Within HSE06, the Ta-Mo-W-Al compound Ta3MoW2Al2 (I4mm, no. 107) is found to have a cell volume (16 atoms) of 262.8 Å³. KSc18Te21 (potassium scandium telluride) (P-62m, no. 189) was studied in r2SCAN+rVV10, where its cell volume equals 1135 Å³ and its number of formula units Z equals 1.